Computed values

1. RbScTe2 (R-3m): PET-OMat-S (machine-learned potential) atomic volume 34.8 Å³ per atom
2. Zr3Ti3Pb2 (P-6m2): MACE-MPA-0 (machine-learned potential) atomic volume 20.8 Å³ per atom
3. RbNa2NbO4 (I-42m): r2SCAN meta-GGA atomic volume 16.8 Å³ per atom
4. hexagonal GaRhSc (P-62m): r2SCAN meta-GGA atomic volume 16.8 Å³ per atom